Cu6InGe [Pmm2]
functional: r²SCAN+rVV10
unit cell volume: 103.4 Å³
number of formula units Z: 1

AuN₂Re [P6₃/mmc]
functional: r2SCAN meta-GGA
unit-cell volume: 93.84 Å³
number of formula units Z: 2

AlLaS₅Si [P2₁/c]
functional: r²SCAN+rVV10
volume of the conventional unit cell: 744.0 Å³
number of formula units Z: 4
volume per atom: 23.25 Å³

V2O5 [P-1]
functional: HSE06 hybrid DFT
remark: doubtful: it relaxed to a cell whose proportions differ from the given one's by over 8%
unit-cell volume (7 atoms): 95.16 Å³

Ga₄N₂PSb [Cm]
functional: r2SCAN meta-GGA
unit-cell volume (Z = 2): 302.2 Å³

B₂Co [P6₃/mmc]
functional: OFR2
unit-cell volume (Z = 2): 46.00 Å³

Ag₂CdS₄Si [I4̄2m]
functional: r²SCAN+rVV10
cell volume V (16 atoms): 351.0 Å³
volume per atom: 21.94 Å³

AlZnZr₂ [I4/mmm]
functional: PET-OMat-S (machine-learned potential)
cell volume V (Z = 2): 151.9 Å³

Sr2MgZn [P4/mmm]
functional: HSE06 hybrid DFT
cell volume V (4 atoms): 135.7 Å³

BaP₃Ru₄ [P4/mmm]
functional: r2SCAN meta-GGA
cell volume V: 140.6 Å³
number of formula units Z: 1

AgBr₄In [P3m1]
functional: PBE+D3(BJ)
unit cell volume (6 atoms): 164.0 Å³
volume per atom: 27.33 Å³

CoGeMnV [F4̄3m]
functional: r2SCAN meta-GGA
cell volume: 190.4 Å³
number of formula units Z: 4

GaMgZn [Pnma]
functional: r2SCAN meta-GGA
volume of the unit cell: 209.2 Å³
number of formula units Z: 4

CaMgO₂ [P4/nmm]
functional: vdW-DF3-opt1
unit cell volume: 100.8 Å³
number of formula units Z: 2

Nb₂Rb₃S₁₁ [C2/c]
functional: DFT (PBEsol)
volume of the unit cell (128 atoms): 3504 Å³

altaite (PbTe)
functional: r2SCAN meta-GGA
cell volume V (8 atoms): 279.2 Å³

AgCuLaZn₃ [P6̄m2]
functional: r2SCAN meta-GGA
conventional cell volume (6 atoms): 108.4 Å³

NiSi₂Sr [R3m]
functional: r2SCAN meta-GGA
cell volume (hexagonal axes): 231.4 Å³
number of atoms in the cell: 12
volume per atom: 19.28 Å³

Bi₂CrS₄ [P2₁/m]
functional: r²SCAN+rVV10
volume of the unit cell: 1592 Å³
number of formula units Z: 10

P₂Ta [Immm]
functional: HSE06 hybrid DFT
unit cell volume (12 atoms): 191.0 Å³

Se₁₀Sn₃Ta₂ [P3̄m1]
functional: rev-vdW-DF2
conventional cell volume: 367.7 Å³
number of formula units Z: 1
volume per atom: 24.51 Å³

CaNi₂O₅ [Pmmn]
functional: r2SCAN meta-GGA
unit cell volume (Z = 2): 204.6 Å³
volume per atom: 12.79 Å³

AlCuSe₂ [P3m1]
functional: r²SCAN+SOC
volume of the conventional unit cell (Z = 1): 87.54 Å³

CdPtSn [F-43m]
functional: MS-PBEl
unit cell volume (12 atoms): 258.9 Å³